Calculated properties

[DFT-r2SCAN] BaMgIn3 in I4mm: cell volume per atom = 29.7 Å³ per atom
[r2SCAN+rVV10] C12H6KN4O2S in #11: mean Bader charge on potassium atoms = 0.88 e, mean Bader charge on carbon atoms = 0.28 e, mean Bader charge on oxygen atoms = -1.40 e, mean Bader charge on nitrogen atoms = -1.35 e, mean Bader charge on hydrogen atoms = 0.08 e, mean Bader charge on sulfur atoms = 3.50 e
[DFT-PBEsol] Be2Cd3S3Se2 in R3m: bulk modulus K = 62 GPa
[evGW0@r2SCAN] CsYIn2I4Br2 in #1: calculated Eg^dir = 4.195 eV
[r2SCAN+rVV10] ZrCoGe(010) surface in #62, film thickness 7.8 Å: E_vac − EF = 4.35 eV
[HSE06 + SOC] LaWN3 in R3c, electrons: Seebeck coefficient S at T = 300 K and doping concentration 1e+18 cm⁻³ = -623 uV/K, Seebeck coefficient S at T = 300 K and doping concentration 1e+19 cm⁻³ = -424 uV/K, Seebeck coefficient S at T = 300 K and doping concentration 1e+20 cm⁻³ = -227 uV/K, Seebeck coefficient S at T = 300 K and doping concentration 1e+21 cm⁻³ = -64 uV/K
[DFT-r2SCAN] LaPt3Ge in P4mm: hyperbolic window width = 0.00 eV, average interband ε₂ between 800 and 2500 nm = 33
[DFT-r2SCAN] NbNi7Pt4 in #2: mean Bader charge on niobium atoms = 1.47 e, mean Bader charge on nickel atoms = 0.14 e, mean Bader charge on platinum atoms = -0.62 e
[r2SCAN with HSE06 band edges] WZ aluminum arsenide, V_Al defect (remark: further charges may be stable): transition level (+3/0) above Ev = 0.45 eV, transition level (+3/0) below Ec = 1.94 eV, acceptor ionization energy (0/-1) = 0.57 eV, acceptor level (0/-1) below Ec = 1.82 eV, triple acceptor level (-2/-3) above Ev = 1.50 eV, triple acceptor level (-2/-3) below Ec = 0.89 eV
[DFT-r2SCAN] La6Cu2Sn7 in #12: E above hull = 9 meV per atom, E_coh = 4.40 eV/atom, crystallographic density Dx = 6.98 g/cm3, formation energy E_f calculated with spin–orbit coupling (SOC) = -0.790 eV/atom
[DFT-r2SCAN] TmCuW2O8 in #13: rms displacement u_rms of Tm along [100] at T = 298 K = 0.093 Å, RMS atomic displacement (Tm, b axis, 298 K) = 0.090 Å, 298 K rms displacement ⟨u_c²⟩^(1/2) of thulium atoms = 0.080 Å, rms displacement u_rms of Cu along [100] at T = 298 K = 0.092 Å, RMS atomic displacement (Cu, b axis, 298 K) = 0.154 Å, 298 K rms displacement ⟨u_c²⟩^(1/2) of copper atoms = 0.104 Å
[DFT-r2SCAN] Co8Ni3 in #12: cell volume per atom = 10.7 Å³ per atom
[DFT-r2SCAN] Zn2Si2AsP3 in C2, at 600 K: grain-interior phonon thermal conductivity parallel to a at 100 nm grain size = 4.4 W/m·K, intragrain lattice thermal conductivity along b for a grain size of 100 nm = 4.1 W/m·K, κL along c in a single 100 nm grain = 4.3 W/m·K
[DFT-r2SCAN] BiScO3 (bismuth scandate) in #161 (remark: signs depend on the cell's orientation): piezoelectric tensor component e15 = 2.83 C/m2, piezoelectric tensor component e22 = 1.69 C/m2, piezoelectric tensor component e31 = 3.26 C/m2, piezoelectric tensor component e33 = 2.94 C/m2
[DFT-r2SCAN] TaCoNiPt in #47: worst-axis ρ0λ = 38.6 ×10⁻¹⁶ Ω m²
[r2SCAN+rVV10] Ca6Au2NS in #14: cell volume per atom = 24.8 Å³ per atom